DFT results

Within r²SCAN, BaNi5 (No. 191) is found to have an average Ba Bader charge of 1.11 e and an average Ni Bader charge of -0.22 e.
CaFeBN (P4/nmm) was studied in HSE, where its computed band gap E_g equals 0.00 eV.
Within r²SCAN, Ir2Ni5V2 (No. 2) is found to have a zz component of the V electric-field-gradient tensor in its principal axis system of -2.46 ×10²¹ V/m², an EFG asymmetry parameter η at the V site of 0.44, a V NQCC (absolute value) of 3.09 MHz and a highest ν_NQR(V) of 0.649 MHz.
Within r²SCAN, Bi2MnSc3Zr3 (No. 189) is found to have a site-averaged Mn spin moment (incl. induced contributions) of 2.03 μ_B.
GdIn3 (No. 221) was studied in r2SCANh, where its enthalpy of formation equals -0.54 eV atom⁻¹.
Within r2SCAN+rVV10 with HSE06 band edges, R-3 CrGeTe3(0001) on R-3m RbHoS2(0001) (remark: 4f levels left out) is found to have an E_v(CrGeTe3) - E_v(RbHoS2) of -0.192 eV and an E_c(CrGeTe3) - E_c(RbHoS2) of -2.69 eV.
Within r²SCAN, InSe (I4/mmm) is found to have an average volume per atom of 25.0 Å³/atom.
LiMoO2 (No. 166) (at T = 600 K) was studied in r2SCAN+U, where its median free path of the heat carriers equals 2.7 nm, its median group speed of heat-conducting phonon modes equals 3.4 km/s and its median lifetime of the phonons responsible for heat conduction equals 0.79 ps.
Ca2Ir2Sn3 (No. 12) was studied in r²SCAN, where its product of resistivity and electron mean free path along the least favourable axis equals 29.7 ×10⁻¹⁶ Ω m².
Within r2SCAN + SOC, Mo2O11Se2Sr (No. 2) is found to have an energy separation of the spin-split valence bands of 0.00 meV, a VB spin-splitting coefficient α of 0.00 eV Å, a spin-splitting energy ΔE (CB) of 0.00 meV and a linear spin-splitting coefficient of the conduction band of 0.00 eV Å.
Nb6PdPt (No. 139) was studied in r²SCAN, where its DOS(E_F) equals 1.01 per eV per atom.
Within r²SCAN, Ag2Hf2O5 (No. 12) (spin polarization neglected) is found to have a ρ_calc of 8.32 g/cm³ and an atomisation energy per atom of 6.15 eV atom⁻¹.
Within r2SCAN+rVV10, AlAuSe2 (No. 84) (at T = 600 K) is found to have a median free path of the heat carriers of 6.8 nm, a median group speed of heat-conducting phonon modes of 1.5 km/s and a median lifetime of the phonons responsible for heat conduction of 6.6 ps.
Within r2SCAN+rVV10, P63/mmc La(0001) on R-3 MgTiO3(0001) (remark: this method failed a lab check: work of separation) is found to have an ideal work of separation (W_sep) of 1.79 J/m².
TlCuPaTe3 (Cmcm) was studied in r2SCAN+rVV10, where its m_e* along a equals 2.3 m0, its electron mass parallel to the b-axis equals 7.8 m0 and its electron effective mass along the c axis equals 14 m0.
dhcp cobalt metal was studied in r2SCAN + SOC, where its spin magnetization equals 1.96 T. Experimentally, Co (hcp, P63/mmc) has a saturation magnetisation of 1.8 T.
Sr2Al(CO3)F5 (P21/c) was studied in r²SCAN, where its specific heat at constant volume at 298 K equals 0.620 J/(g K).
Within r²SCAN, Li5PS (No. 123) is found to have a lattice parameter a of 4.064 angstrom and a unit-cell parameter c of 5.989 angstrom.
AgCrS4Ti (No. 10) was studied in r²SCAN, where its shortest Ti–S distance equals 2.36 angstrom, its shortest Cr–S distance equals 2.40 angstrom and its shortest Ag–S distance equals 2.67 angstrom.
ScTiV2P2 (I4mm) was studied in OFR2, where its average volume per atom equals 14.3 Å³/atom.
Within r2SCAN with HSE06 band edges, a V_S center in Al4BaS7 (No. 31) (Wyck. 2a, frac. coords. 0 0.86 0.52) (remark: further charges may be stable) is found to have an emission bandwidth at 300 K for electron capture by a center of charge +2 of 0.63 eV.
KCdPuCl6 (P-31c) was studied in r2SCAN+rVV10, where its average volume per atom equals 30.3 Å³/atom.
Within r2SCAN+rVV10, YSb3Se6 (P21/m) is found to have an Y 4d orbital occupancy per atom of 1.8, a Sb 5s orbital occupancy per atom of 1.9, an occupied Sb 5s band center relative to the valence band maximum of -8.66 eV, a Sb 5p orbital occupancy per atom of 2.5, a Se 4p orbital occupancy per atom of 4.5 and an occupied Se 4p band center relative to the valence band maximum of -2.75 eV.
The (001) surface of NaLiCO3 (P1) (ending in Li over 2 Li, from the bulk band edges) was studied in r²SCAN, where its E_vac − E_VBM equals 5.94 eV.